crystal; symmetry; method; remark; net moment [μB/formula unit]
cubic MnRh2Ga; #225; PBEsol; other calculations of this phase find no net moment; 4.08
VPO4·H2O; C2/c; r2SCAN; -; 2.00
orthorhombic BaY4Ga5; #63; PBE; -; 0.00
ZrSnGe2; Pmm2; r2SCAN; -; 0.00
monoclinic LaZr2TiN5; #4; r2SCAN; -; 0.00
tetragonal V4ZnSi3; #139; r2SCAN; -; 0.00
cubic Co8VS8; #225; PBEsol; -; 0.00
LiNiTiO4; Imma; r²SCAN+U; -; 1.00
LiMnNbTe4; I-4; r2SCAN; -; 0.00
monoclinic Co2FeNbO6; #14; r2SCAN; another spin order may be lower; 1.0
Co3InFeO6; Cm; PBE+U; -; 0.00
Sr2Ag5Sn3; Ibam; r2SCAN; -; 0.00
tetragonal Rb2MoF4Br2; #139; LDA; -; 2.00
tetragonal Hf5CoIn3; #107; r2SCAN; -; 1.01
monoclinic Cr2GeTe3; #11; r²SCAN+rVV10; the magnetic order is undecided; 6.46
orthorhombic Cr2OTeBr2; #25; rev-vdW-DF2; another spin order may be lower; 6.38
NiMnTi2N4; P4/mmm; r2SCAN; -; 3.5
half-Heusler LiMgAs; -; r2SCAN; -; 0.00
tetragonal Ti2Ag3; #139; HSE06; another spin order may be lower; 2.37
Hf15SnO10N14; P1; r2SCAN; -; 0.00
cubic Fr2MnCl6; #225; HSE06; other calculations of this phase find no net moment; 3.00
tetragonal CdAs2; #98; HSE06; -; 0.00
cubic Fe3Al2Si3O12; #230; r²SCAN+U; the magnetic order is undecided; 0.00
BaSc35As25S10; Pmm2; r2SCAN; -; 0.00